formula & method & remark & result \\
\hline
Al0.1875Ga0.8125N/AlN on Al0.875Ga0.125N(10−10) & HSE06 with spin–orbit coupling & this method failed a lab check: barrier for holes & valence-band offset (Al0.1875Ga0.8125N minus AlN) 0.749 eV \\
Cd0.6875Zn0.3125S/GaSb0.0625As0.9375 heterojunction on a (110) GaAs substrate & HSE06 with spin–orbit coupling & - & valence-band offset (Cd0.6875Zn0.3125S minus GaSb0.0625As0.9375) -1.570 eV; theoretical bandgap of Cd0.6875Zn0.3125S 2.363 eV; theoretical bandgap of GaSb0.0625As0.9375 1.146 eV \\
In0.5Al0.3125Ga0.1875P/GaAs heterojunction on a (110) GaAs substrate & HSE06 with spin–orbit coupling & - & valence-band offset (In0.5Al0.3125Ga0.1875P minus GaAs) -0.638 eV; theoretical bandgap of In0.5Al0.3125Ga0.1875P 2.174 eV; theoretical bandgap of GaAs 1.304 eV \\
PbGe0.25Hf0.75O3/BaTiO3 heterojunction on a (001) KTa0.75Nb0.25O3 substrate & a dielectric-dependent hybrid with spin–orbit coupling & - & valence-band offset (PbGe0.25Hf0.75O3 minus BaTiO3) 0.482 eV; theoretical bandgap of PbGe0.25Hf0.75O3 3.153 eV; theoretical bandgap of BaTiO3 3.196 eV \\
AlP0.75Sb0.25/GaAs on GaAs(001) & HSE06 with spin–orbit coupling & - & valence-band offset (AlP0.75Sb0.25 minus GaAs) -0.356 eV; theoretical bandgap of AlP0.75Sb0.25 1.50 eV; theoretical bandgap of GaAs 1.30 eV \\
LaInO3/LaYO3 on LaInO3(001) & a dielectric-dependent hybrid with spin–orbit coupling & - & valence-band offset (LaInO3 minus LaYO3) 0.226 eV; theoretical bandgap of LaInO3 4.780 eV; theoretical bandgap of LaYO3 6.848 eV \\
Hg0.5Cd0.3125Mg0.1875Se/GaSb heterojunction on a (110) GaSb substrate & HSE06 with spin–orbit coupling & - & valence-band offset (Hg0.5Cd0.3125Mg0.1875Se minus GaSb) -1.113 eV; theoretical bandgap of Hg0.5Cd0.3125Mg0.1875Se 0.859 eV; theoretical bandgap of GaSb 0.593 eV \\
β-Al0.5In0.25Ga1.25O3/β-AlGa0.5In0.5O3 heterojunction on a (−201) β-Ga2O3 substrate & a dielectric-dependent hybrid with spin–orbit coupling & this method failed a lab check: barrier for holes & valence-band offset (β-Al0.5In0.25Ga1.25O3 minus β-AlGa0.5In0.5O3) -0.0802 eV \\
Sn0.0625Ge0.9375/Ga0.875In0.125As heterojunction on a (110) Ge substrate & HSE06 with spin–orbit coupling & - & valence-band offset (Sn0.0625Ge0.9375 minus Ga0.875In0.125As) 0.640 eV; theoretical bandgap of Sn0.0625Ge0.9375 0.482 eV; theoretical bandgap of Ga0.875In0.125As 1.110 eV \\
Ga0.9375In0.0625N/Ga0.8125Al0.1875N heterojunction on a (0001) GaN substrate & HSE06 with spin–orbit coupling & this method failed a lab check: barrier for holes & valence-band offset (Ga0.9375In0.0625N minus Ga0.8125Al0.1875N) 0.225 eV \\
Ga0.4375Al0.5625N/GaN heterojunction on a (10−10) Al0.25Ga0.75N substrate & HSE06 with spin–orbit coupling & this method failed a lab check: barrier for holes & valence-band offset (Ga0.4375Al0.5625N minus GaN) -0.418 eV \\
Cd0.25Mg0.75Se0.6875Te0.3125/In0.1875Al0.8125As0.375Sb0.625 on GaSb(110) & HSE06 with spin–orbit coupling & - & valence-band offset (Cd0.25Mg0.75Se0.6875Te0.3125 minus In0.1875Al0.8125As0.375Sb0.625) -1.30 eV; theoretical bandgap of Cd0.25Mg0.75Se0.6875Te0.3125 2.38 eV; theoretical bandgap of In0.1875Al0.8125As0.375Sb0.625 1.45 eV \\
BaTi0.5Hf0.5O3/SrZrO3 heterojunction on a (001) SrZrO3 substrate & a dielectric-dependent hybrid with spin–orbit coupling & - & valence-band offset (BaTi0.5Hf0.5O3 minus SrZrO3) 0.498 eV; theoretical bandgap of BaTi0.5Hf0.5O3 4.174 eV; theoretical bandgap of SrZrO3 5.925 eV \\
β-Al1.5Ga0.5O3/β-Al0.5Ga1.5O3 on β-Al1.5Ga0.5O3(−201) & a dielectric-dependent hybrid with spin–orbit coupling & this method failed a lab check: barrier for holes & valence-band offset (β-Al1.5Ga0.5O3 minus β-Al0.5Ga1.5O3) -0.337 eV \\
MgSe0.8125S0.1875/InP0.375As0.625 heterojunction on a (110) InP0.375As0.625 substrate & HSE06 with spin–orbit coupling & - & valence-band offset (MgSe0.8125S0.1875 minus InP0.375As0.625) -1.66 eV; theoretical bandgap of MgSe0.8125S0.1875 3.36 eV; theoretical bandgap of InP0.375As0.625 0.673 eV \\
β-Al1.25In0.25Ga0.5O3/β-In0.5Al1.5O3 heterojunction on a (001) β-Ga2O3 substrate & a dielectric-dependent hybrid with spin–orbit coupling & this method failed a lab check: barrier for holes & valence-band offset (β-Al1.25In0.25Ga0.5O3 minus β-In0.5Al1.5O3) -0.00986 eV \\